{"formula": "triclinic Ba1 P10 Si7", "sg": "#1", "case": "biaxially strained by -1.6% in the (001) plane", "xc": "r2SCAN", "remark": "doubtful", "average electron effective mass [m_e]": 0.34}
{"formula": "triclinic Cl6 O1 S6 Ta2 U1", "sg": "#2", "xc": "r²SCAN+rVV10", "stiffness matrix element C24 [GPa]": 0.3, "stiffness matrix element C25 [GPa]": -0.5, "stiffness matrix element C26 [GPa]": 3.6, "stiffness matrix element C34 [GPa]": -5.0, "stiffness matrix element C35 [GPa]": 0.0, "stiffness matrix element C36 [GPa]": 1.4}
{"formula": "tetragonal Au1 Rh1 Zr2", "sg": "#123", "xc": "r2SCAN", "unscreened Drude plasma frequency ħω_p [eV]": 4.51, "minimum unscreened plasma energy over polarizations [eV]": 2.60, "energy of the lowest plasmon mode [eV]": 11.93, "negative of the ratio of the real to the imaginary part of the permittivity at 633 nm": 0.86, "solar absorptance αs (opaque) [%]": 35, "VLT (10 nm film) [%]": 42}
{"formula": "SrCu3Ge", "sg": "P4/nmm", "xc": "r2SCAN", "imaginary part of the dielectric constant due to interband transitions at 3 eV": 7.5, "imaginary part of the dielectric constant due to interband transitions at 5 eV": 5.2}
{"formula": "TiW2O8", "sg": "P-3m1", "xc": "MACE-MPA-0+D3(BJ) (machine-learned potential)", "bulk elastic modulus [GPa]": 54}
{"formula": "Si/Ge0.96875Sn0.03125 on Si0.95Ge0.05(110)", "xc": "HSE06 with spin–orbit coupling", "conduction band lineup (Ge0.96875Sn0.03125 measured from Si) [eV]": 0.0800, "valence band lineup (Si measured from Ge0.96875Sn0.03125) [eV]": -1.12, "calculated Eg(Si) [eV]": 1.11, "calculated Eg(Ge0.96875Sn0.03125) [eV]": 0.0647}
{"formula": "trigonal Br6 Cs2 Li1 Ni1", "sg": "#164", "xc": "r²SCAN+U+rVV10", "EFG tensor eigenvalue Vzz for Br [×10²¹ V/m²]": 32.1, "asymmetry parameter of the electric field gradient at Br": 0.11, "absolute value of eQV_zz/h at the bromine nucleus [MHz]": 240, "maximum bromine nuclear quadrupole resonance (NQR) frequency [MHz]": 120}
{"formula": "monoclinic Mg1 Mo2 O7", "sg": "#14", "xc": "r²SCAN with spin–orbit coupling", "VB spin splitting [meV]": 0.00, "spin-splitting coefficient αVB [eV Å]": 0.00, "magnitude of the conduction-band spin splitting [meV]": 0.00, "conduction-band spin-splitting coefficient α [eV Å]": 0.00}